{"formula": "In4Ga2Al2SbAs7", "sg": "Amm2", "xc": "MACE-MPA-0 (machine-learned potential)", "conventional cell volume [Å³]": 871.5, "number of formula units Z": 2}
{"formula": "AgLiS", "sg": "F-43m", "xc": "DFT-PBEsol", "conventional cell volume [Å³]": 205.2, "number of atoms in the cell": 12}
{"formula": "PdPt3Ti4Si8", "sg": "Pm", "xc": "DFT (r2SCAN)", "conventional cell volume (Z = 1) [Å³]": 250.1}
{"formula": "LaPdH3", "sg": "Pm-3m", "xc": "DFT (r2SCAN)", "conventional cell volume (Z = 1) [Å³]": 56.70, "volume per atom [Å³]": 11.34}
{"formula": "CrGaS3", "sg": "Fddd", "xc": "DFT-PBE", "conventional cell volume (Z = 16) [Å³]": 1514}
{"formula": "AlB2-type yttrium diboride", "xc": "DFT (r2SCAN)", "conventional cell volume [Å³]": 36.44, "number of atoms in the cell": 3}
{"formula": "RuPt", "sg": "P4/nmm", "xc": "DFT-PBEsol", "conventional cell volume [Å³]": 56.67, "number of formula units Z": 2}
{"formula": "BiIn2S", "sg": "P4/mmm", "xc": "GAM", "conventional cell volume (Z = 1) [Å³]": 121.6}
{"formula": "B2 OsZr", "xc": "rev-vdW-DF2", "conventional cell volume [Å³]": 35.15, "number of formula units Z": 1, "volume per atom [Å³]": 17.57}
{"formula": "Cr2LiIO6", "sg": "P-31m", "xc": "PBE+U", "conventional cell volume [Å³]": 108.8, "number of formula units Z": 1}
{"formula": "RhCu2Al", "sg": "P4/mmm", "xc": "PET-OMAD-S (machine-learned potential)", "conventional cell volume (Z = 1) [Å³]": 49.44}
{"formula": "FeTi", "sg": "Pm-3m", "xc": "DFT (r2SCAN)", "conventional cell volume [Å³]": 25.38, "number of atoms in the cell": 2}
{"formula": "MgZrNi4", "sg": "F-43m", "xc": "DFT (r2SCAN)", "conventional cell volume [Å³]": 314.9, "number of formula units Z": 4, "volume per atom [Å³]": 13.12}
{"formula": "lead(II) titanate (PbTiO3)", "sg": "Imma", "xc": "DFT-PBE", "conventional cell volume [Å³]": 249.9, "number of formula units Z": 4}
{"formula": "HgCd3SSe3", "sg": "Cm", "xc": "DFT (r2SCAN)", "conventional cell volume [Å³]": 449.8, "number of formula units Z": 2}
{"formula": "Sn3Co6Ti2Zr", "sg": "Immm", "xc": "DFT (r2SCAN)", "conventional cell volume (24 atoms) [Å³]": 345.4}